crystal  symmetry  method  electron density of states mass [m_e]  effective density of conduction states at 300 K [per cm³]  distance to the next conduction band [eV]  hole mass [m_e]  hole density of states mass [m_e]  effective density of valence states at 300 K [per cm³]
AlVO$_4$ (aluminum vanadate)  P6$_3$mc  DFT-r2SCAN  7.1  4.8e+20  0.07  2.4  11  9.5e+20